film of NbAu2(10-10) on trigonal SiO2(10-10) by r2SCAN+rVV10 with HSE06 band edges (remark: this method failed a lab check: a barrier's change between two metals on one substrate) → Schottky barrier Φn 3.60 eV, Schottky barrier Φp 4.26 eV
MgIn2SeS3 (P1), +3.6% uniaxial strain along [100] by DFT-r2SCAN → lowest ω_opt(Γ) (< 0 if imaginary) 77.93 cm-1, ⟨ε∞⟩ 5.051, long-wavelength refractive index n∞ averaged over polarisation directions 2.247
L12 Pd3Sn (Pm-3m) by r2SCAN + SOC (remark: The undoped crystal's own electrons and holes change the coefficient by 10 μV/K or more up to 10²¹ per cm³ at 300 K, up to 10²¹ at 600 K and up to 10²¹ at 900 K, and the second set's often at heavier doping and lower temperature too. Those values hang on the overlap, and on giving electrons and holes the same relaxation time) → Seebeck coefficient at zero doping and T = 300 K 43 μV/K, Seebeck coefficient at zero doping and T = 600 K 63 μV/K, Seebeck coefficient at zero doping and T = 900 K 61 μV/K
Sr10Si10O (#71) by DFT-r2SCAN → Si–Si nearest-neighbor distance 2.37 Å, dNN(Sr–O) 2.42 Å, dNN(Sr–Si) 3.22 Å
TaIr5Al4 (#123) by DFT-r2SCAN → tantalum electric field gradient (EFG) asymmetry parameter 0.00
Cs2CoSiO4 (Cmc21) by r2SCAN+U → magnetic moment 0.00 μB per atom
Ba2MgIn3Ge4 (#115) by DFT-r2SCAN → K0 48 GPa
CsPb2F5 (#139) by r2SCAN+rVV10 shifted to the HSE06 gap → photon energy at which the direct absorption coefficient reaches 1 μm⁻¹ 4.77 eV, computed absorption onset energy minus bandgap 0.00 eV, photon energy at which the direct absorption coefficient reaches 10 μm⁻¹ 5.12 eV, direct optical absorption coefficient α at λ = 589 nm 0.00 per μm, ideal solar cell efficiency η (thickness L = 0.5 μm, direct absorption) 0.0 %
La3IrSn (#62) by DFT-r2SCAN → Sn 5s PDOS per atom integrated over occupied states 1.4, occupied Sn 5s band center relative to the Fermi level -6.88 eV, Sn 5p PDOS per atom integrated over occupied states 3.0, occupied Sn 5p band center relative to the Fermi level -1.43 eV
CsCdBr3 (P63/mmc), O on Br's site, in the growth that favours it most by r2SCAN+rVV10 with HSE06 band edges → defect formation energy ΔHD,q (q = +1, EF = EV) 0.56 eV, defect formation energy ΔHD,q (q = 0, EF = EV) 2.03 eV, defect formation energy ΔHD,q (q = -1, EF = EV) 3.95 eV
LaNiSb (#186) by DFT-r2SCAN → N(EF) 0.33 per eV per atom
Ti3NiPd3 (#12) by DFT-r2SCAN → magnetic moment 0.07 μB per atom
NaCl3 (#166), +0.5% uniaxial strain along [1-100] by DFT-PBEsol → unit cell dimension c 21.21 Å, ρ 1.838 g/cm3, nearest-neighbor distance averaged over all atoms 2.410 Å, minimum first-shell coordination distance d_min of Cl 2.274 Å, largest Cl–ligand distance in the first coordination shell 2.274 Å, ⟨ε⊥⟩ -0.199 %
TlBaUS4 (#107) by r2SCAN+rVV10 → enthalpy of formation -1.58 eV/atom
GaRhF6 (#148) by DFT-HSE06 → computed minimum direct band gap 4.09 eV, computed fundamental gap including spin–orbit effects 4.06 eV
Al2GeO5 (#15) by DFT-r2SCAN → magnetic moment 0.00 μB per atom